Simulation summary

formula	symmetry	method	remark	result
monoclinic Cu2MnSiS3Te	#8	HSE06	not the ground state	cell volume V (16 atoms) 332.2 Å³
triclinic LiSi8BO18	#1	r2SCAN	-	cell volume V (Z = 2) 1063 Å³
orthorhombic Ta3W6NbNi2	#71	r2SCAN	-	cell volume V 377.7 Å³; number of formula units Z 2
trigonal ZrSSe	#156	PBE+D3(BJ)	-	cell volume V (Z = 1) 68.82 Å³
rhombohedral In5As2Sb3	#166	MACE-MPA-0 (machine-learned potential)	-	cell volume V (hexagonal axes) 796.5 Å³; number of atoms in the cell 30
triclinic potassium orthostannate	#2	PBE	-	cell volume V (18 atoms) 378.5 Å³
tetragonal ScIn3Se6	#115	r2SCAN+rVV10	-	cell volume V 2138 Å³; number of atoms in the cell 80
Rb2CaMgAs2	P-4m2	PET-OMat-S (machine-learned potential)	-	cell volume V (6 atoms) 194.9 Å³; volume per atom 32.49 Å³
hexagonal Ta4W3	#191	SevenNet-l3i5 (machine-learned potential)	-	cell volume V 126.2 Å³; number of formula units Z 1
orthorhombic HfFe5	#65	SevenNet-0 (machine-learned potential)	doubtful: it relaxed to a cell whose proportions differ from the given one's by over 8%	cell volume V (Z = 2) 154.6 Å³
Al2Si2O7	C2/m	optB88-vdW	-	cell volume V (22 atoms) 222.3 Å³
half-Heusler titanium nickel stannide	-	PBE	-	cell volume V 211.1 Å³; number of atoms in the cell 12